First-principles data

Q: What does r²SCAN give for Ba₂OsC₂ [#36]?
A: The unit-cell volume is 462.2 Å³ and the number of formula units Z is 4.

Q: What does LDA give for Ba₃Sr₃B₂P₂O₆ [#187]?
A: The unit cell volume is 314.9 Å³ and the number of formula units Z is 1.

Task: estimate the MACE-MPA-0 (machine-learned potential) result for AuCuAsO₄ [#82].
Answer: conventional cell volume (Z = 2) 198.4 Å³ and volume per atom 14.17 Å³

Task: estimate the vdW-DF2 result for Ta2MoTe6 [C2/m].
Answer: cell volume 559.1 Å³ and number of atoms in the cell 18

Q: What does PET-OMat-S (machine-learned potential) give for Al₃As₂Sb [#156]?
A: The unit cell volume (Z = 1) is 154.1 Å³.

Task: estimate the r2SCAN+rVV10 result for LiSc2Al5 [I4/mmm].
Answer: volume of the unit cell 275.8 Å³, number of formula units Z 2 and volume per atom 17.24 Å³

Q: What does PET-OMAD-S (machine-learned potential) give for ReO3-type WO₃?
A: The volume of the conventional unit cell (4 atoms) is 55.12 Å³.

Q: What does r²SCAN give for LaPdAl₂ [#63]?
A: The cell volume (Z = 4) is 344.0 Å³ and the volume per atom is 21.50 Å³.

Q: What does PBEsol give for RuCoPtAg [#47]?
A: The unit cell volume is 56.17 Å³ and the number of atoms in the cell is 4.

Task: estimate the r2SCAN+D3(BJ) result for TiWCu [P4/nmm].
Answer: cell volume V 85.97 Å³ and number of formula units Z 2

Q: What does r²SCAN give for Au₆In₂Sn [#12]?
A: The unit-cell volume is 358.8 Å³ and the number of atoms in the cell is 18.

Q: What does AM05 give for R8 Ge?
A: The unit-cell volume (hexagonal axes) is 491.4 Å³ and the number of atoms in the cell is 24.